According to DFT-r2SCAN, MgPtAu6 in I4/mmm, tetragonal (remark: metallic, and in good metals electrons carry most of the heat) has a bulk over shear modulus of 5.30, a longitudinal sound speed of 3.29 km/s, a transverse sound speed of 1.28 km/s, a mean sound speed of 1.45 km/s, a Debye temperature of 168 K and a minimum lattice thermal conductivity of 0.49 W/(m K).

At the DFT-r2SCAN level, Sc2RuIrGa4 in Amm2, orthorhombic shows a states at Fermi level with spin-orbit coupling of 0.60 per eV per atom.

According to DFT-r2SCAN, SrCa2 in I4/mmm, tetragonal has an absorption of a small sphere in water (400 to 700 nm) of 85 μm²/μm³ and an absorption of a small sphere in water (700 to 1350 nm) of 6.3 μm²/μm³.

According to DFT-HSE06, SnB4O7 in Pmn21 has a calculated least direct gap of 5.42 eV, a calculated band gap with spin-orbit coupling of 4.73 eV, a density of 4.45 g/cm³ and an energy above competing phases of 10 meV/atom. In experiments on SnB4O7 (Pmn21), the density is 4.44 g/cm³ (β, calculated from X-ray cell).

According to SevenNet-l3i5 (machine-learned potential), Mn2Fe2InGa3 in Fmmm, orthorhombic (remark: not the ground state) has an energy of formation of 0.01 eV per atom.

At the DFT-r2SCAN level, SrZn5 in Pnma, orthorhombic shows a unscreened plasma energy of free electrons of 3.78 eV, a least unscreened plasma energy over polarisations of 3.65 eV, a lowest plasmon of 11.42 eV, a plasmonic quality −ε1/ε2 at 633 nm of 0.07, a sunlight absorbed by an opaque piece of 37 % and a daylight through a 10 nm film of 17 %.

At the DFT-r2SCAN level, LaPdAg in P-62m, hexagonal shows a permittivity at 633 nm (ε1) of -3.5 and a permittivity at 633 nm (ε2) of 12.

At the DFT-r2SCAN level, AgTiTeO6 in C2/c, monoclinic (600 K) shows a lattice thermal conductivity (a) of 4.0 W/(m K), a lattice thermal conductivity (b) of 3.5 W/(m K) and a lattice thermal conductivity (c) of 1.9 W/(m K).

At the DFT (LDA) level, MnRu2As in P4/mmm, tetragonal (parallel spins) shows a density of states within about 0.4 eV of the Fermi level of 0.725 states/eV per atom, a spin polarisation near the Fermi level of 30.43 % and a largest spin moment on one atom of 3.088 μB.

At the r2SCAN+rVV10 level, SrSn3Se4 in Cmmm shows a permittivity at 633 nm (ε1) of 16 and a permittivity at 633 nm (ε2) of 15.

At the DFT-HSE06 level, LaHfTaO6 in P-31c, trigonal shows a calculated least direct gap of 6.02 eV, a calculated band gap with spin-orbit coupling of 5.98 eV and a calculated least direct gap with spin-orbit coupling of 5.98 eV.

At the DFT-PBEsol level, W3Mn in Cmmm, orthorhombic shows a net moment of 0.37 μB per atom.